Formula  Symmetry  Method  Result
tetragonal Nb₅Rh₄Pt  P4/mmm  DFT-r2SCAN  electron occupation of the 4d subshell per niobium atom 4.1; barycentre of the filled part of the Nb 4d band referenced to the Fermi energy -2.46 eV; electron occupation of the 4d subshell per rhodium atom 8.2; barycentre of the filled part of the Rh 4d band referenced to the Fermi energy -2.98 eV; electron occupation of the 5d subshell per platinum atom 8.8; barycentre of the filled part of the Pt 5d band referenced to the Fermi energy -4.11 eV
hexagonal Zr₆PTe₂  P6̄2m  DFT-r2SCAN  electron occupation of the 4d subshell per zirconium atom 3.3; barycentre of the filled part of the Zr 4d band referenced to the Fermi energy -2.03 eV; electron occupation of the 3p subshell per phosphorus atom 3.6; barycentre of the filled part of the P 3p band referenced to the Fermi energy -4.36 eV; electron occupation of the 5s subshell per tellurium atom 1.6; barycentre of the filled part of the Te 5s band referenced to the Fermi energy -13.24 eV